First-principles data

In experiments on Ga0.5In0.5P (alloy, F-43m), the band gap is 1.85 eV (direct). BLYP+D3(BJ) gives InGaP2 (Pmc2_1) a calculated smallest valence-to-conduction band gap at the same k-point of 1.031 eV.
rev-vdW-DF2 gives La3YS6 (P3m1) (-0.5% biaxial strain in the (11-20) plane) a calculated smallest valence-to-conduction band gap at the same k-point of 2.197 eV.
r2SCANh gives Ag2ScGaSSe3 (P1) a calculated smallest valence-to-conduction band gap at the same k-point of 2.655 eV.
r2SCAN meta-GGA predicts that Pb2Zr3O8 (C2/m) has a calculated smallest valence-to-conduction band gap at the same k-point of 3.690 eV.